Computed values

hexagonal MnMoN2 [P6_3/mmc] by optPBE-vdW (remark: not the ground state) => conventional cell volume 82.08 Å³, number of atoms in the cell 8
monoclinic NiPt5Cu4Ga2 [C2/m] by MACE-MPA-0 (machine-learned potential) => volume of the unit cell 330.7 Å³, number of formula units Z 2, volume per atom 13.78 Å³
monoclinic Ag3HfCl7 [Cm] by SevenNet-l3i5 (machine-learned potential) (remark: doubtful: it relaxed to a cell whose proportions differ from the given one's by over 8%) => unit cell volume 693.0 Å³, number of atoms in the cell 22
La2HgO4 [P-3m1] by r2SCAN => unit-cell volume 132.2 Å³, number of formula units Z 1
C40 TaSi2 [P6_422] by MS-PBEl => cell volume (Z = 3) 129.6 Å³
rocksalt PbTe by LAK => unit cell volume (8 atoms) 300.3 Å³
C15 UAl2 by PBEsol => cell volume (Z = 8) 440.8 Å³
rhombohedral NaScTe2 [R-3m] by r2SCAN => volume of the unit cell (hexagonal axes) 347.8 Å³, number of formula units Z 3
hexagonal TaAl2C2 [P6_3/mmc] by PBEsol => unit-cell volume (10 atoms) 122.2 Å³
monoclinic SrAlSiN3 [Cc] by HSE06 => unit cell volume (24 atoms) 292.3 Å³
rhombohedral Ir2CuAl4 [R-3m] by SevenNet-0 (machine-learned potential) => cell volume V (hexagonal axes) 318.8 Å³, number of formula units Z 3
TaSi3C3Sn [Pmm2] by PET-OMAD-S (machine-learned potential) => unit cell volume (8 atoms) 115.2 Å³
tetragonal Ag2ZnSiTe4 [I-4] by r2SCAN+rVV10 => cell volume V 470.6 Å³, number of formula units Z 2
trigonal CH [P-3m1] by r2SCAN+D4 => volume of the unit cell 25.68 Å³, number of atoms in the cell 4
2H-CuGaO2 by LDA => volume of the unit cell 85.83 Å³, number of formula units Z 2
monoclinic C6H5NO2S3 [P2_1/c] by r2SCAN+rVV10 => cell volume (Z = 4) 807.8 Å³, volume per atom 11.88 Å³
tetragonal Ca3YPd4 [P4/mmm] by r2SCAN => cell volume V (Z = 1) 172.9 Å³, volume per atom 21.61 Å³
NiFe3O6 [Cm] by r2SCAN+U => unit-cell volume 218.0 Å³, number of atoms in the cell 20
trigonal ScIn2GaN4 [P3m1] by r2SCAN => volume of the unit cell 114.5 Å³, number of atoms in the cell 8
monoclinic HfSi3O8 [C2] by MACE-MPA-0+D3(BJ) (machine-learned potential) => cell volume (24 atoms) 398.9 Å³
cubic Sr2H3F [Pn-3m] by r2SCAN => unit cell volume (Z = 2) 198.1 Å³
H5As2PO10 [P-1] by rev-vdW-DF2 => volume of the conventional unit cell (Z = 1) 175.4 Å³
La4Ti5Si4O22 [C2/m] by r2SCANh => unit-cell volume 847.0 Å³, number of formula units Z 2
Al3GaP3As [Pmm2] by optB88-vdW => cell volume (8 atoms) 171.4 Å³
rhombohedral La2PbHfO6 [R-3] by PBE => unit cell volume (hexagonal axes) 496.8 Å³, number of formula units Z 3, volume per atom 16.56 Å³
La3O4Br [P4/mmm] by PBEsol => unit cell volume (8 atoms) 155.0 Å³
CdO [Fm-3m] by r2SCAN => unit cell volume 105.5 Å³, number of formula units Z 4
hexagonal ScLu3Zr2 [P-62m] by r2SCAN+SOC => conventional cell volume (6 atoms) 155.8 Å³
hexagonal CsYHg4 [P6/mmm] by r2SCAN => volume of the conventional unit cell (6 atoms) 190.0 Å³
orthorhombic YScAlN3 [Imm2] by LDA => cell volume V (12 atoms) 133.4 Å³
cubic ZnV2Se4 [Fd-3m] by MACE-MPA-0 (machine-learned potential) => volume of the unit cell 1203 Å³, number of formula units Z 8
orthorhombic In3GaSb2P2 [Cmm2] by PET-OMAD-S (machine-learned potential) => unit cell volume (16 atoms) 451.7 Å³